Computed values

Compound	Symmetry	Theory	Result
zirconium orthosilicate	F$\bar{4}$3m, #216	HSE06	volume of the conventional unit cell 556.6 Å³; number of atoms in the cell 24; volume per atom 23.19 Å³
PbHgSe$_2$	I$\bar{4}$2d, #122	B1WC	cell volume V (16 atoms) 534.1 Å³
YPdZn$_2$	Cmcm, #63	r2SCAN	cell volume V 290.2 Å³; number of atoms in the cell 16
Sr$_2$ZrTiO$_6$	C2/m, #12	SevenNet-0 (machine-learned potential)	volume of the conventional unit cell 266.2 Å³; number of atoms in the cell 20
Si$_3$CCl$_7$	C2/c, #15	r2SCAN+rVV10	unit cell volume 2157 Å³; number of formula units Z 8
Sr$_2$LaFe$_3$O$_9$	P$\bar{3}$m1, #164	PBEsol	cell volume (Z = 1) 163.5 Å³; volume per atom 10.90 Å³
YHfInAl	P4mm, #99	r2SCAN+D3(BJ)-ATM	unit cell volume 87.00 Å³; number of formula units Z 1
BaSiN$_2$	I$\bar{4}$2d, #122	HSE06	conventional cell volume (Z = 4) 228.8 Å³; volume per atom 14.30 Å³
ZrTa	P$\bar{3}$m1, #164	PBEsol	unit cell volume (4 atoms) 79.43 Å³
GaAlNSb	P3m1, #156	PET-MAD-S 1.6 (machine-learned potential)	unit-cell volume (Z = 1) 74.93 Å³; volume per atom 18.73 Å³
Ag$_2$PdBr$_6$	Fddd, #70	r2SCAN	cell volume (72 atoms) 1958 Å³; volume per atom 27.20 Å³
La2Ni3ZnSb4	P-4m2	PBEsol	cell volume V 203.6 Å³; number of formula units Z 1